Simulation summary

At the PBEsol level, MnPd5As (space group P4/mmm) (parallel (FM) spin order) shows a net magnetization of 0.63 μB/atom.
According to r2SCAN+rVV10, BiScS3 (space group P21/m) has a ⟨V_Bader⟩(Bi) of 23.2 Å3, a ⟨V_Bader⟩(Sc) of 10.1 Å3 and a ⟨V_Bader⟩(S) of 30.6 Å3.
At the WC level, AgBi2F8 (space group C2/m) shows a volume per atom of 13.4 Å³/atom.
At the r2SCAN level, Ta8CN7 (space group Fm-3m) shows a Fermi-level density of states of 0.40 per eV per atom.
According to r2SCAN+rVV10, C13H8N3O7Re (space group P-1) has an E above hull of 190 meV per atom, a cohesive energy per atom of 5.50 eV per atom, a theoretical density of 2.33 g/cm^3 and a formation enthalpy with spin-orbit coupling of -0.463 eV per atom.
At the r2SCAN level, Ni8RhSe8 (space group Fm-3m) shows a V_zz(Ni) of -4.54 ×10²¹ V/m², an EFG asymmetry parameter η at the Ni site of 0.00, a size of the Ni NMR quadrupolar coupling C_Q of 17.8 MHz, a highest nuclear quadrupole resonance frequency of nickel of 8.89 MHz and a V_zz(Rh) of 0.00 ×10²¹ V/m².
According to r2SCAN, SrLaCuSi3 (space group Fmmm) has a volume-normalized absorption cross section of a small nanosphere in water (400–700 nm) of 12 μm²/μm³ and a volume-normalized absorption cross section of a small nanosphere in water (700–1350 nm) of 6.6 μm²/μm³.
According to r2SCAN, TbCo2B2 (space group I4/mmm) (remark: without LO-TO splitting) has a highest Γ-point phonon frequency of 608 cm^-1.
According to HSE06, the H(N) defect in AlN glass (atomic ratio Al:N = 50:50) (averaged over sites) (remark: this method failed its lab check in oxides; a learned potential made the glass) has a transition level ε(+2/+1) measured from the VBM of 2.06 eV, a transition level ε(+2/+1) measured down from the CBM of 1.46 eV, a transition level ε(+1/0) measured from the VBM of 1.58 eV, a transition level ε(+1/0) measured down from the CBM of 1.93 eV, a transition level ε(+2/0) measured from the VBM of 1.82 eV and a transition level ε(+2/0) measured down from the CBM of 1.70 eV.
At the r2SCAN+rVV10 level, the Pt(Ni) defect in CaNi4Ga8 (space group C2/m) (1/8 substitution) (remark: doubtful: it includes the strain energy of another functional's geometry) shows a substitution energy E_sub of -0.54 eV.
At the r2SCAN level, MgB2C6 (space group P21/c) shows a volume per atom of 9.7 Å³/atom.
According to r2SCAN shifted to the HSE06 gap, K2Sn(SO4)2 (space group R-3m) has a long-wavelength index of refraction of 1.75, an ion-clamped dielectric constant of 3.07, a real part of the complex refractive index at 589 nm of 1.78, a Δn(λ → ∞) of 0.016, an optical birefringence at 589 nm of 0.023 and an Abbe number (ν_d) of 40.